Calculations on scandium titanium sulfide (Sc6TiS8) [#225] with r2SCAN yield a formation energy relative to the convex hull of 22 meV/atom, a crystal binding energy relative to isolated atoms of 5.60 eV per atom, a density of states at the Fermi level of 0.41 per eV per atom, an unrenormalized Sommerfeld coefficient γ0 of 14.4 mJ/(mol K²) and a mass density of 3.44 g cm⁻³.
With r²SCAN+U, we obtain for strontium silver nickel fluoride (SrAgNiF6) [#14] a phonon entropy Sph(50 K) of 26.1 J/(mol K), a phonon entropy Sph(100 K) of 77.4 J/(mol K), a phonon entropy Sph(200 K) of 176.4 J/(mol K), a phonon entropy Sph(298 K) of 251.1 J/(mol K), a phonon entropy Sph(600 K) of 397.8 J/(mol K) and a phonon entropy Sph(1000 K) of 510.3 J/(mol K).
With r2SCAN, we obtain for lanthanum germanide (LaGe5) [#71] a formation energy relative to the convex hull of 117 meV/atom, a crystal binding energy relative to isolated atoms of 4.15 eV per atom, a density of states at the Fermi level of 0.43 per eV per atom, an unrenormalized Sommerfeld coefficient γ0 of 6.06 mJ/(mol K²) and a mass density of 6.56 g cm⁻³.
With r2SCAN, we obtain for CrSiPO [#129] a formation energy relative to the convex hull of 685 meV/atom, a crystal binding energy relative to isolated atoms of 4.33 eV per atom, a density of states at the Fermi level of 0.17 per eV per atom, an unrenormalized Sommerfeld coefficient γ0 of 1.60 mJ/(mol K²) and a mass density of 3.24 g cm⁻³.
With r2SCAN, we obtain for the Mg-Hf-Zr compound MgHf2Zr2 [#63] a formation energy relative to the convex hull of 55 meV/atom, a crystal binding energy relative to isolated atoms of 5.13 eV per atom, a density of states at the Fermi level of 0.67 per eV per atom, an unrenormalized Sommerfeld coefficient γ0 of 7.90 mJ/(mol K²), a mass density of 8.24 g cm⁻³ and a formation energy E_f calculated with spin–orbit coupling (SOC) of 0.031 eV per atom.
With PBEsol+DMFT, we obtain for Nb3VSe2 [P4mm] an electronic specific heat coefficient of 9.918 mJ/(mol K²).
As measured, PbO2 (tetragonal, P42/mnm) has a standard entropy of 68.6 J/(mol K) (298 K). Calculations on pyrite-type lead dioxide (PbO2) with r2SCAN yield a phonon entropy Sph(50 K) of 8.1 J/(mol K), a phonon entropy Sph(100 K) of 23.7 J/(mol K), a phonon entropy Sph(200 K) of 51.9 J/(mol K), a phonon entropy Sph(298 K) of 74.4 J/(mol K), a phonon entropy Sph(600 K) of 121.2 J/(mol K) and a phonon entropy Sph(1000 K) of 158.1 J/(mol K).
Calculations on strontium nickel germanide (Sr2Ni12Ge7) [#174] with r2SCAN yield a formation energy relative to the convex hull of 69 meV/atom, a crystal binding energy relative to isolated atoms of 4.46 eV per atom, a density of states at the Fermi level of 0.63 per eV per atom, an unrenormalized Sommerfeld coefficient γ0 of 31.3 mJ/(mol K²) and a mass density of 7.83 g cm⁻³.
With PBEsol+DMFT, we obtain for cubic titanium trialuminide (TiAl3) (+1.5% [110]/[001] shear strain) an electronic specific heat coefficient of 6.028 mJ/(mol K²).
Calculations on Ba2CaPt7Al2 [R-3m] with r2SCAN yield a formation energy relative to the convex hull of 5 meV/atom, a crystal binding energy relative to isolated atoms of 5.42 eV per atom, a density of states at the Fermi level of 0.32 per eV per atom, an unrenormalized Sommerfeld coefficient γ0 of 9.1 mJ/(mol K²), a mass density of 12.18 g cm⁻³ and a formation energy E_f calculated with spin–orbit coupling (SOC) of -0.958 eV per atom.
With PBEsol+DMFT, we obtain for the Sc-Ru-Ir compound Sc6Ru3Ir2 [#71] an electronic specific heat coefficient of 15.06 mJ/(mol K²).
With PBEsol+DMFT, we obtain for hafnium ruthenium nickel silicide (HfRuNiSi2) [#119] an electronic specific heat coefficient of 5.535 mJ/(mol K²).
Calculations on the Sr-La-Zn compound SrLaZn4 [#44] with r2SCAN yield a formation energy relative to the convex hull of 6 meV/atom, a crystal binding energy relative to isolated atoms of 2.25 eV per atom, a density of states at the Fermi level of 0.83 per eV per atom, an unrenormalized Sommerfeld coefficient γ0 of 11.70 mJ/(mol K²) and a mass density of 5.89 g cm⁻³.
With r2SCAN, we obtain for Rb2SrP2O6 [C2/m] an isochoric heat capacity CV at T = 50 K of 65 J/(mol K), an isochoric heat capacity CV at T = 100 K of 121 J/(mol K), an isochoric heat capacity CV at T = 200 K of 175 J/(mol K), an isochoric heat capacity CV at T = 298 K of 204 J/(mol K), an isochoric heat capacity CV at T = 600 K of 246 J/(mol K) and an isochoric heat capacity CV at T = 1000 K of 263 J/(mol K).
With PBEsol+DMFT, we obtain for tantalum niobium nitride (TaNbN2) [#189] an electronic specific heat coefficient of 0.312 mJ/(mol K²).
Calculations on cesium vanadium selenide (CsVSe3) [#20] with r²SCAN+rVV10 yield a formation energy relative to the convex hull of 13 meV/atom, a crystal binding energy relative to isolated atoms of 3.80 eV per atom, a density of states at the Fermi level of 0.24 per eV per atom, an unrenormalized Sommerfeld coefficient γ0 of 2.85 mJ/(mol K²) and a mass density of 5.01 g cm⁻³.